DFT results

Lu2Se3 in R-3 / DFT-r2SCAN / volume 27.8 A^3/atom
SrCuAs in P63/mmc, at T = 600 K / DFT-r2SCAN / third- to second-order force ratio F3/F2 in percent at classical thermal displacements 28 / percentage of the inverse lifetime of heat-carrying phonons due to four-phonon collisions 12 / tunnelling contribution as a percentage of thermal conductivity 4
VRh2Ag in Ama2 / DFT-HSE06 / heat of formation -0.09 eV per atom
K3BP2 in C2/c / r2SCAN and r2SCAN+rVV10 / electronic dielectric constant 4.05 / ionic contribution to the dielectric constant 4.04 / index of refraction (n) 2.01 / optical anisotropy Δn 0.478 / normal-incidence reflectivity from ε∞ 0.113 / electronic polarisability 20.5 Å³ per formula unit
half-Heusler LiZnAs, at T = 300 K / DFT-r2SCAN / median free path of the heat carriers 25 nm / median group speed of heat-conducting phonon modes 2.5 km s⁻¹ / median τph (heat carriers) 9.4 ps
ScAl7N8 in Cm, aluminum self-interstitial (Al_i) / r2SCAN with HSE06 band edges / (+1/0) charge transition level above the VBM 4.34 eV / (+1/0) charge transition level below the CBM 1.01 eV
YNiAl4Ge2 in R-3m / r2SCAN+rVV10 / calculated energy band gap 0.00 eV
AgIrF7 in Pnma / r2SCAN shifted to the HSE06 gap / calculated absorption onset energy minus bandgap 0.01 eV / E_onset (direct absorption, α = 10/μm) 1.62 eV / theoretical maximum power conversion efficiency of a 0.5 μm thick solar cell from direct absorption 30.7 %
CeIr2B2C in I4/mmm / DFT-r2SCAN / ρλ product along the least favorable axis 46.7 ×10⁻¹⁶ Ω m²
CrRh3Ga2 in Cmmm / DFT-r2SCAN / Rh–Ga nearest-neighbor distance 2.54 Å / Cr–Rh nearest-neighbor distance 2.64 Å
La3Rh4Bi2Sb2 in P-3m1 / DFT-r2SCAN / calculated band gap with SOC 0.00 eV
TiCo2Al, (100) film, ≈9-Å-thick layer with the outermost Al substituted by Ga, indices in the ordered crystal's lattice basis / vdW-DF-C09 / spin polarization P close to the Fermi level -19.80 % / maximum local spin moment 0.992 μ_B
Ca5Pd6Sn6 in Im-3m / DFT-r2SCAN / mean atoms-in-molecules (AIM) charge on Ca 1.41 e / mean atoms-in-molecules (AIM) charge on Pd -0.80 e / mean atoms-in-molecules (AIM) charge on Sn -0.37 e
Y3CuSiS7 in P63, yttrium vacancy (V_Y) / r2SCAN with HSE06 band edges (remark: further charges may be stable) / luminescence band width at 300 K for capture of an electron by the defect with charge -2 0.32 eV
Ca3IrAl3Si2, (10-10) film, ≈12-Å-thick layer, indices in the ordered crystal's lattice basis / DFT-PBEsol / density of states N(E) averaged over approximately EF ± 0.2 eV 0.613 states/eV per atom
Cs2RbMgF6 in Fm-3m / DFT-r2SCAN / largest sphere-integrated spin magnetic moment 0.16 μ_B / stabilization energy of the best altermagnetic state over the best competing magnetic state -5.1 meV per magnetic atom
Sr3InRhO6 in R-3c, substitutional tin on the indium site (Sn_In), in the growth regime where the defect forms most readily / r2SCAN with HSE06 band edges / energy of defect formation with the Fermi level at the gap centre 0.47 eV
Gd2CoPo2O6(SO4)2 in P-1 / r2SCAN+U / net spin moment 0.14 μB/atom
Ta3NbOs2 in Cmmm / DFT-r2SCAN / heat of formation -0.38 eV per atom
CaGdAgF6 in P-6 / r2SCAN shifted to the HSE06 gap / E_onset (direct absorption, α = 1/μm) 6.18 eV / calculated absorption onset energy minus bandgap 0.62 eV / E_onset (direct absorption, α = 10/μm) 7.91 eV / 589 nm absorption coefficient due to k-conserving transitions 0.00 per μm / theoretical maximum power conversion efficiency of a 0.5 μm thick solar cell from direct absorption 0.0 %
Ca4Cr7Al51 in P-3m1 / DFT-r2SCAN / volume scaling exponent of the magnetic moment 10.1 / bulk modulus −V(∂P/∂V) 81.2 GPa
LiNiOF2 in P21/c / r2SCAN+U / O quadrupolar coupling constant CQ (absolute value) 18.4 MHz / highest zero-field quadrupole resonance frequency of the O nuclei 5.45 MHz
VRh6Ir2 in C2/m / DFT-r2SCAN / unscreened free-carrier plasma energy ħω_p 5.52 eV / minimum unscreened plasma energy over polarizations 4.47 eV / lowest plasmon excitation energy 9.70 eV / plasmonic FOM (−Re ε/Im ε) at 633 nm 0.57 / solar absorptance αs (opaque) 22 % / luminous transmittance of a 10 nm thick film 8 %
VSi2(0001) covered by Ga(010) / r2SCAN+rVV10 / work of separation 2.17 J/m^2 / work of adhesion (capped at twice the metal surface energy) 2.17 J/m^2 / equilibrium interfacial distance d0 2.12 Å